First-principles data

With DFT (r2SCAN), we obtain for CmIr3P in I4mm a calculated energy gap of 0.00 eV.